Computed values

* La₃RhIr₂Sn₃ (space group #189): r²SCAN CIE L* 76, a* value 1, CIELAB yellow-blue coordinate b* 0.00, CIELAB chroma 1
* Ba2GaSb2 (space group C2/m): r2SCAN+rVV10 CIE L* 68, a* value -2, CIELAB yellow-blue coordinate b* 1, CIELAB chroma 2
* La₄AgAl (space group #11): r²SCAN CIE L* 84, a* value -1, CIELAB yellow-blue coordinate b* 6, CIELAB chroma 6
* La2MgRh3Ga4 (space group P-4m2): r²SCAN CIE L* 80, a* value -2, CIELAB yellow-blue coordinate b* 1, CIELAB chroma 2
* Zr2PtZn (space group P4/mmm): r²SCAN CIE L* 80, a* value -1, CIELAB yellow-blue coordinate b* 11, CIELAB chroma 11
* Zr₃Ir (space group #63): r²SCAN CIE L* 80, a* value 0.00, CIELAB yellow-blue coordinate b* 2, CIELAB chroma 2
* La₂Rh₅As₂ (space group #123): r²SCAN CIE L* 78, a* value 1, CIELAB yellow-blue coordinate b* 7, CIELAB chroma 7
* MgNi₃Ga₂ (space group #194): r²SCAN CIE L* 78, a* value 4, CIELAB yellow-blue coordinate b* 7, CIELAB chroma 9
* Y4PtS3 (space group Cmmm): r²SCAN CIE L* 63, a* value 2, CIELAB yellow-blue coordinate b* 7, CIELAB chroma 8
* MgAg₄Zn₅ (space group #123): r²SCAN CIE L* 88, a* value 1, CIELAB yellow-blue coordinate b* 1, CIELAB chroma 1
* U₂Ni₂₁B₆ (space group #225): r²SCAN CIE L* 80, a* value 0.00, CIELAB yellow-blue coordinate b* 2, CIELAB chroma 2
* TaNb₅W₂ (space group #139): r²SCAN CIE L* 79, a* value 1, CIELAB yellow-blue coordinate b* 1, CIELAB chroma 1
* Fr2ScTe3 (space group Cmcm): r2SCAN+rVV10 CIE L* 49, a* value 6, CIELAB yellow-blue coordinate b* -7, CIELAB chroma 9
* HgSb₂ (space group #141): r2SCAN+rVV10 CIE L* 91, a* value -1, CIELAB yellow-blue coordinate b* -1, CIELAB chroma 1
* HoNiGe₂ (space group #63): r²SCAN CIE L* 75, a* value 2, CIELAB yellow-blue coordinate b* 0.00, CIELAB chroma 2
* Sr₃Ag₁₁ (space group #71): r²SCAN CIE L* 88, a* value 0.00, CIELAB yellow-blue coordinate b* 4, CIELAB chroma 4
* Yb₂YSbO₆ (space group #14): r²SCAN CIE L* 51, a* value -6, CIELAB yellow-blue coordinate b* 18, CIELAB chroma 19
* Sc₆IrPd₅ (space group #65): r²SCAN CIE L* 71, a* value 5, CIELAB yellow-blue coordinate b* 22, CIELAB chroma 22
* CrMnCuAu (space group #119): r²SCAN CIE L* 76, a* value 0.00, CIELAB yellow-blue coordinate b* -1, CIELAB chroma 1
* Ni₅SbP (space group #123): r²SCAN CIE L* 77, a* value 3, CIELAB yellow-blue coordinate b* 5
* Ca₃PdSi₃ (space group #12): r²SCAN CIE L* 69, a* value -1, CIELAB yellow-blue coordinate b* -5, CIELAB chroma 5
* stage-1 rubidium graphite: r²SCAN CIE L* 68, a* value 8, CIELAB yellow-blue coordinate b* 80, CIELAB chroma 80
* molybdenum ditelluride (space group #31): r2SCAN+rVV10 CIE L* 71, a* value -1, CIELAB yellow-blue coordinate b* -3, CIELAB chroma 3
* Ca₂MgNi₂ (space group #71): r²SCAN CIE L* 81, a* value -1, CIELAB yellow-blue coordinate b* 0.00, CIELAB chroma 1
* YMgIr₄ (space group #216): r²SCAN CIE L* 87, a* value 2, CIELAB yellow-blue coordinate b* -7, CIELAB chroma 7
* Mn₃Co (space group #123): r²SCAN CIE L* 79, a* value -1, CIELAB yellow-blue coordinate b* -2, CIELAB chroma 2
* PtZnAl₄ (space group #141): r²SCAN CIE L* 67, a* value 10, CIELAB yellow-blue coordinate b* -13, CIELAB chroma 17
* CeIr2Si2 (space group I4/mmm): r²SCAN CIE L* 76, a* value -1, CIELAB yellow-blue coordinate b* 5, CIELAB chroma 5
* Y₄Ni₂Ga₅ (space group #10): r²SCAN CIE L* 79, a* value 2, CIELAB yellow-blue coordinate b* 6, CIELAB chroma 6
* Y₂TiIr₄Si₃ (space group #115): r²SCAN CIE L* 73, a* value 2, CIELAB yellow-blue coordinate b* -3, CIELAB chroma 3
* AuZr4S8 (space group F-43m): r²SCAN CIE L* 68, a* value -8, CIELAB yellow-blue coordinate b* 6, CIELAB chroma 10
* SrLaGaGe (space group Amm2): r²SCAN CIE L* 73, a* value -1, CIELAB yellow-blue coordinate b* -3, CIELAB chroma 3